crystal & space group & theory & remark & result \\
\hline
SrAs$_{2}$ & P2$_{1}$/c, No. 14 & r2SCAN+rVV10 shifted to the HSE06 gap & - & calculated onset energy in excess of the band gap E$_{g}$ 0.38 eV; optical absorption edge at 10 μm⁻¹ (direct transitions only) 1.82 eV; direct absorption coefficient at 589 nm 15 per μm; ideal PCE at 0.5 μm absorber thickness (direct transitions only) 21.8 % \\
ZnCd$_{2}$CaO$_{4}$ & P2/m, No. 10 & r2SCAN shifted to the HSE06 gap & - & calculated onset energy in excess of the band gap E$_{g}$ 0.74 eV; optical absorption edge at 10 μm⁻¹ (direct transitions only) 3.51 eV; direct absorption coefficient at 589 nm 0.00 per μm; ideal PCE at 0.5 μm absorber thickness (direct transitions only) 8.7 % \\
MgTmRbTe$_{3}$ & Cmcm, No. 63 & r2SCAN+rVV10 shifted to the HSE06 gap & 4f levels left out & calculated onset energy in excess of the band gap E$_{g}$ 0.15 eV; optical absorption edge at 10 μm⁻¹ (direct transitions only) 3.15 eV; direct absorption coefficient at 589 nm 0.00 per μm; ideal PCE at 0.5 μm absorber thickness (direct transitions only) 11.1 % \\
SnBa$_{2}$Te$_{3}$ & P$\bar{3}$m1, No. 164 & r2SCAN+rVV10 shifted to the HSE06 gap & - & calculated onset energy in excess of the band gap E$_{g}$ 0.28 eV; optical absorption edge at 10 μm⁻¹ (direct transitions only) 2.58 eV; direct absorption coefficient at 589 nm 0.48 per μm; ideal PCE at 0.5 μm absorber thickness (direct transitions only) 17.2 % \\
AgK$_{2}$PSe$_{4}$ & Fddd, No. 70 & r2SCAN+rVV10 shifted to the HSE06 gap & - & calculated onset energy in excess of the band gap E$_{g}$ 0.36 eV; optical absorption edge at 10 μm⁻¹ (direct transitions only) 3.80 eV; direct absorption coefficient at 589 nm 0.00 per μm; ideal PCE at 0.5 μm absorber thickness (direct transitions only) 8.2 % \\
WAgCa$_{2}$O$_{6}$ & P2$_{1}$/c, No. 14 & r2SCAN shifted to the HSE06 gap & - & calculated onset energy in excess of the band gap E$_{g}$ 0.10 eV; optical absorption edge at 10 μm⁻¹ (direct transitions only) 1.69 eV; direct absorption coefficient at 589 nm 31 per μm; ideal PCE at 0.5 μm absorber thickness (direct transitions only) 27.9 % \\
NpHgLiCl$_{6}$ & P312, No. 149 & r2SCAN+rVV10 shifted to the HSE06 gap & - & calculated onset energy in excess of the band gap E$_{g}$ 0.12 eV; optical absorption edge at 10 μm⁻¹ (direct transitions only) 2.09 eV; direct absorption coefficient at 589 nm 11 per μm; ideal PCE at 0.5 μm absorber thickness (direct transitions only) 20.9 % \\
Ga$_{4}$AgTe$_{7}$ & Pmn2$_{1}$, No. 31 & r2SCAN+rVV10 shifted to the HSE06 gap & - & calculated onset energy in excess of the band gap E$_{g}$ 0.18 eV; optical absorption edge at 10 μm⁻¹ (direct transitions only) 0.73 eV; ideal PCE at 0.5 μm absorber thickness (direct transitions only) 12.1 % \\
LiPa₂Rb₃S₆ & C2/m & r2SCAN+rVV10 shifted to the HSE06 gap & - & calculated onset energy in excess of the band gap E$_{g}$ 0.02 eV; optical absorption edge at 10 μm⁻¹ (direct transitions only) 4.73 eV; direct absorption coefficient at 589 nm 0.00 per μm; ideal PCE at 0.5 μm absorber thickness (direct transitions only) 14.0 % \\
C$_{18}$H$_{16}$N$_{2}$O$_{4}$ & P$\bar{1}$, No. 2 & r2SCAN+rVV10 shifted to the HSE06 gap & - & calculated onset energy in excess of the band gap E$_{g}$ 0.11 eV; optical absorption edge at 10 μm⁻¹ (direct transitions only) 3.53 eV; direct absorption coefficient at 589 nm 0.00 per μm; ideal PCE at 0.5 μm absorber thickness (direct transitions only) 1.2 % \\
SnIn$_{4}$S$_{7}$ & Pc, No. 7 & r2SCAN+rVV10 shifted to the HSE06 gap & - & calculated onset energy in excess of the band gap E$_{g}$ 0.29 eV; optical absorption edge at 10 μm⁻¹ (direct transitions only) 3.45 eV; direct absorption coefficient at 589 nm 0.00 per μm; ideal PCE at 0.5 μm absorber thickness (direct transitions only) 6.2 % \\
Rb$_{2}$PoBr$_{6}$ & I4/m, No. 87 & r2SCAN shifted to the HSE06 gap+SOC & - & calculated onset energy in excess of the band gap E$_{g}$ 0.22 eV; optical absorption edge at 10 μm⁻¹ (direct transitions only) 2.67 eV; direct absorption coefficient at 589 nm 0.00 per μm; ideal PCE at 0.5 μm absorber thickness (direct transitions only) 9.4 % \\